Computed values

## Ta7Ge (Pm-3)
DFT-HSE06 results
Poisson's ratio νH in the Hill approximation: 0.280
longitudinal wave velocity of the polycrystalline aggregate: 4.661 km s⁻¹
transverse elastic wave velocity in the polycrystal: 2.579 km s⁻¹
elastic-constant Debye temperature TD: 327.5 K

## ZnFe3S4 (P-43m)
DFT-r2SCAN results
remark: not the ground state; doubtful
Poisson's ratio νH in the Hill approximation: 0.355
longitudinal wave velocity of the polycrystalline aggregate: 4.753 km s⁻¹
transverse elastic wave velocity in the polycrystal: 2.252 km s⁻¹
elastic-constant Debye temperature TD: 302.0 K

## AlCoRhNi (Pmmm)
DFT-PBEsol results
Poisson's ratio νH in the Hill approximation: 0.342
longitudinal wave velocity of the polycrystalline aggregate: 5.855 km s⁻¹
transverse elastic wave velocity in the polycrystal: 2.871 km s⁻¹
elastic-constant Debye temperature TD: 420.2 K

## WMoIrRh (Pmmm)
DFT-PBEsol results
Poisson's ratio νH in the Hill approximation: 0.264
longitudinal wave velocity of the polycrystalline aggregate: 5.930 km s⁻¹
transverse elastic wave velocity in the polycrystal: 3.358 km s⁻¹
elastic-constant Debye temperature TD: 456.1 K

## Cs3CoH6 (Fm-3m)
DFT-PBEsol results
Poisson's ratio νH in the Hill approximation: 0.260
longitudinal wave velocity of the polycrystalline aggregate: 3.023 km s⁻¹
transverse elastic wave velocity in the polycrystal: 1.722 km s⁻¹
elastic-constant Debye temperature TD: 222.3 K

## TaW2Mo (C2/m)
DFT-PBEsol results
Poisson's ratio νH in the Hill approximation: 0.304
longitudinal wave velocity of the polycrystalline aggregate: 5.222 km s⁻¹
transverse elastic wave velocity in the polycrystal: 2.773 km s⁻¹
elastic-constant Debye temperature TD: 366.3 K

## Nb3Cu (Pm-3n)
DFT-PBEsol results
Poisson's ratio νH in the Hill approximation: 0.327
longitudinal wave velocity of the polycrystalline aggregate: 5.642 km s⁻¹
transverse elastic wave velocity in the polycrystal: 2.861 km s⁻¹
elastic-constant Debye temperature TD: 377.4 K

## cubic Laves phase ScAl2
DFT-PBEsol results
Poisson's ratio νH in the Hill approximation: 0.186
longitudinal wave velocity of the polycrystalline aggregate: 7.875 km s⁻¹
transverse elastic wave velocity in the polycrystal: 4.890 km s⁻¹
elastic-constant Debye temperature TD: 614.8 K

## ReMn2Ga (Fm-3m)
DFT-PBEsol results
Poisson's ratio νH in the Hill approximation: 0.317
longitudinal wave velocity of the polycrystalline aggregate: 5.921 km s⁻¹
transverse elastic wave velocity in the polycrystal: 3.064 km s⁻¹
elastic-constant Debye temperature TD: 444.8 K